Cs2AmCl6 (space group I4/mmm) by HSE06 hybrid DFT → computed lowest direct bandgap 1.86 eV
monoclinic Ba5Si8O21 (space group Cc, no. 9) by HSE06 hybrid DFT → computed lowest direct bandgap 6.29 eV
orthorhombic barium dihydride (space group Pnma, no. 62) by HSE06 hybrid DFT → computed lowest direct bandgap 4.43 eV, computed E_gap with SO coupling 3.84 eV
orthorhombic Rb4Li6Mg5H7F13 (space group Pmmm, no. 47) by HSE06 hybrid DFT → computed lowest direct bandgap 6.52 eV, computed E_gap with SO coupling 6.52 eV
monoclinic SrAs2O4 (space group P2_1/c, no. 14) by HSE06 hybrid DFT → computed lowest direct bandgap 3.76 eV, mass density 4.35 g cm⁻³, ΔE vs. competing phases 156 meV per atom
triclinic LaGeO2(PO4) (space group P-1, no. 2) by r2SCAN+rVV10 → computed lowest direct bandgap 2.88 eV
T2-MgAl2C2 (space group P-3m1) by HSE06 hybrid DFT → computed lowest direct bandgap 3.83 eV
monoclinic TlAgVI6 (space group C2, no. 5) by r2SCAN+U+rVV10 → computed lowest direct bandgap 0.23 eV, computed E_gap with SO coupling 0.00 eV
monoclinic AgInF4 (space group P2_1/c, no. 14) by HSE06 hybrid DFT → computed lowest direct bandgap 2.66 eV, computed E_gap with SO coupling 2.61 eV
monoclinic manganese(II) phosphate fluoride (space group C2/c, no. 15) by HSE06 hybrid DFT → computed lowest direct bandgap 4.76 eV
orthorhombic AISe by HSE06 hybrid DFT → computed lowest direct bandgap 1.04 eV, computed E_gap with SO coupling 0.99 eV [experiment: AgInSe2 (chalcopyrite, I-42d): band gap 1.24 eV (300 K)]
orthorhombic Ba5P2O2 (space group Fmmm, no. 69) by HSE06 hybrid DFT → computed lowest direct bandgap 1.51 eV, computed E_gap with SO coupling 1.42 eV
rhombohedral CsTl2YF6 (space group R-3, no. 148) by HSE06 hybrid DFT → computed lowest direct bandgap 5.88 eV, computed E_gap with SO coupling 5.45 eV, computed minimum vertical band gap in the presence of SOC 5.68 eV
alpha-manganous sulfide (space group Fm-3m, no. 225) by HSE06 hybrid DFT → computed lowest direct bandgap 3.46 eV
Ca3PdP2 (space group Pnma) by HSE06 hybrid DFT → computed lowest direct bandgap 0.76 eV, computed E_gap with SO coupling 0.70 eV
orthorhombic AcCu2GaS4 (space group I222, no. 23) by HSE06 hybrid DFT → computed lowest direct bandgap 1.63 eV, computed E_gap with SO coupling 1.61 eV, computed minimum vertical band gap in the presence of SOC 1.64 eV
C6H4Ag2N2O5 (space group P21/c) by HSE06 hybrid DFT → computed lowest direct bandgap 2.91 eV, computed E_gap with SO coupling 2.88 eV
rhombohedral AcCr3(BO3)4 (space group R32, no. 155) by HSE06 hybrid DFT → computed lowest direct bandgap 4.94 eV, computed E_gap with SO coupling 4.87 eV
TlInP2Se6 (space group P-1) by HSE06, corrected for spin-orbit coupling (remark: it relaxed far from the starting structure) → computed lowest direct bandgap 2.47 eV
monoclinic Fe2AsP3 (space group Pm, no. 6) by GW (G0W0 from r2SCAN) → computed lowest direct bandgap 0.85 eV, QP weight at the VBM 0.66, quasi-particle pole strength at the conduction band bottom 0.70, computed E_gap with SO coupling 0.62 eV, computed minimum vertical band gap in the presence of SOC 0.84 eV
C22H15NOS (space group P-1) by HSE06 hybrid DFT → computed lowest direct bandgap 2.64 eV, computed E_gap with SO coupling 2.64 eV
rhombohedral RbTcF6 (space group R-3m, no. 166) by HSE06 hybrid DFT → computed lowest direct bandgap 2.00 eV
rhombohedral Sb2TeCl (space group R-3m, no. 166) by HSE06 hybrid DFT → computed lowest direct bandgap 0.15 eV, computed E_gap with SO coupling 0.00 eV
TlLaI (space group R-3m) by HSE06+D3 → computed lowest direct bandgap 1.35 eV, mass density 7.44 g cm⁻³, ΔE vs. competing phases 33 meV per atom